optB88-vdW gives Fe2PtNi in P2/m (remark: another spin order may be lower) a magnetic moment of 6.30 μB per formula unit.
r2SCAN+rVV10 gives TlHgUCl6 in P-31c a magnetic moment of 0.00 μB per formula unit.
HSE06 predicts that cubic perovskite SrRuO3 (remark: doubtful) has a magnetic moment of 2.16 μB per formula unit.
r²SCAN gives PdGaO2 in P63/mmc a magnetic moment of 0.00 μB per formula unit.
r²SCAN gives Cs2MnInF6 in P42/mmc a magnetic moment of 0.00 μB per formula unit.
PBE gives Na2CdGeS4 in Pc a magnetic moment of 0.00 μB per formula unit.
r²SCAN predicts that Ca5O4Te in P21/m has a magnetic moment of 0.00 μB per formula unit.
PBEsol predicts that Ba2Rh3 in P-3m1 has a magnetic moment of 0.00 μB per formula unit.
PBE gives MnCoSn in P63/mmc a magnetic moment of 3.7 μB per formula unit.
r2SCAN+U predicts that Cs2VF6 in Cmcm (remark: the magnetic order is undecided) has a magnetic moment of 1.00 μB per formula unit.
r2SCAN+U+rVV10 gives MnNbCl6 in C2/c (remark: the magnetic order is undecided) a magnetic moment of 4.0 μB per formula unit.
LDA predicts that Co2Si in Fm-3m (remark: doubtful) has a magnetic moment of 0.00 μB per formula unit.
r²SCAN predicts that La3ThN4 in R3m has a magnetic moment of 0.00 μB per formula unit.
r²SCAN gives Sc2Ru3Si in P63/mmc (remark: the magnetic order is undecided) a magnetic moment of 1.83 μB per formula unit.
PBEsol+U gives GdPd2In in Immm (remark: another spin order may be lower) a magnetic moment of 7.29 μB per formula unit.
r²SCAN gives TaSiO4 in Pnma a magnetic moment of 0.00 μB per formula unit.